Ca₂NCl (space group R3̄m) (temperature: 300, grain: 20) was studied in DFT-PBEsol, where its phonon thermal conductivity κph in the best heat-conducting direction at 300 K (Boltzmann transport, PBEsol functional) equals 7.99 W/(m K), its orientation-averaged κph at 300 K with all elements monoisotopic, from PBEsol Boltzmann transport equals 6.76 W/(m K), its relative contribution of four-phonon processes to the scattering of heat-carrying modes at 300 K, from the Boltzmann transport equation with the PBEsol functional equals 11.9 %, its mean free path at which the normalised cumulative κph reaches 0.5 at 300 K in PBEsol BTE calculations equals 12.5 nm, its a-axis lattice thermal conductivity at 300 K (BTE, PBEsol) equals 7.99 W/(m K) and its BTE-calculated LTC parallel to the b axis at 300 K using the PBEsol functional equals 7.99 W/(m K).